compound & symmetry & case & functional & remark & Sommerfeld coefficient γ [mJ/(mol K²)] & experimental value \\
\hline
niobium tin rhenium selenide (Nb$_{2}$SnReSe$_{8}$) & #8 & ε_[010] = +1.5%, uniaxial & PBEsol+DMFT & - & 13.34 & - \\
Rh-Pt compound RhPt$_{8}$ & #139 & ε_[001] = +1.5%, uniaxial & PBEsol+DMFT & - & 49.662 & - \\
calcium nickel carbide (CaNiC) & #131 & in the CaNiN lattice & PBEsol+DMFT & - & 2.724 & - \\
vanadium tantalum titanium nitride (VTa$_{2}$TiN$_{4}$) & #156 & - & PBEsol+DMFT & doubtful: differences from other cells or methods may come from unequal k-meshes, smearings or other settings & 10.928 & - \\
NiAuSn2 & P-3m1 & - & PBEsol+DMFT & - & 4.852 & - \\
Mn-Ir compound MnIr$_{3}$ & #187 & - & PBEsol+DMFT & - & 9.880 & - \\
lithium ruthenium sulfide (LiRuS$_{3}$) & #148 & - & PBEsol+DMFT & - & 6.760 & - \\
Co-Ir-Ni-Cu compound CoIrNi$_{2}$Cu$_{2}$ & #12 & - & PBEsol+DMFT & - & 63.42 & - \\
barium iron lead carbide (Ba$_{2}$FePbC$_{6}$) & #123 & - & PBEsol+DMFT & - & 26.05 & - \\
Pd-Ni-Ag compound Pd$_{9}$NiAg$_{2}$ & #123 & - & PBEsol+DMFT & - & 37.45 & - \\
CrMn$_{2}$CGe & #140 & - & PBEsol+DMFT & - & 41.430 & - \\
Ir$_{3}$Ru$_{2}$NiBa$_{3}$As$_{6}$ & #22 & - & PBEsol+DMFT & - & 22.47 & - \\
ruthenium germanide (RuGe) & #221 & - & PBEsol+DMFT & - & 0.884 & - \\
Cr-Ir-Rh-Pd compound CrIr$_{4}$Rh$_{2}$Pd & #115 & - & PBEsol+DMFT & - & 24.304 & - \\
calcium iron silicide (CaFe$_{2}$Si$_{2}$) & #139 & ε_[001] = -2%, uniaxial & PBEsol+DMFT & - & 15.925 & - \\
Co-V compound CoV & #221 & (110)-oriented surface, 8.1-Å-thick slab & PBEsol+DMFT & - & 25.16 & - \\
ZrNiAgAl & P-3m1 & - & PBEsol+DMFT & - & 6.300 & - \\
manganese tungsten phosphide (MnWP$_{2}$) & #194 & - & PBEsol+DMFT & - & 39.996 & - \\
V$_{2}$TiS$_{4}$Se$_{2}$ & #164 & in the TiSn$_{2}$S$_{4}$Se$_{2}$ lattice & PBEsol+DMFT & - & 131.76 & - \\
vanadium oxide (VO) & #166 & - & PBEsol+DMFT & - & 6.248 & - \\
calcium copper selenide (Ca$_{4}$CuSe$_{5}$) & #71 & - & PBEsol+DMFT & - & 7.73 & - \\
Pt-Ni compound PtNi & #166 & in the CuNi lattice & PBEsol+DMFT & - & 12.864 & unstrained Pt0.5Ni0.5 (alloy, disordered fcc, Fm-3m): Sommerfeld coefficient = 12.81 mJ/(mol K²) (polycrystal, disordered, low-temperature specific heat) \\
Ta-V compound Ta$_{2}$V$_{3}$ & #69 & - & PBEsol+DMFT & - & 20.415 & - \\
Co-Ni-Ag-Ir compound CoNiAgIr & #25 & uniaxial strain ∥ [010]: +1%, transverse dimensions constant & PBEsol+DMFT & - & 67.12 & - \\